We ran r2SCAN on Ag1 Cu2 P1 S4 (I-42m, #121) and found that its EFG V_zz (P) is 0.043 ×10²¹ V/m², its quadrupole asymmetry parameter for phosphorus is 0.00, its EFG V_zz (S) is 17.6 ×10²¹ V/m², its quadrupole asymmetry parameter for sulfur is 0.15, its S quadrupolar coupling constant C_Q (absolute value) is 29.6 MHz and its position of the highest-frequency peak in the sulfur NQR spectrum is 14.8 MHz.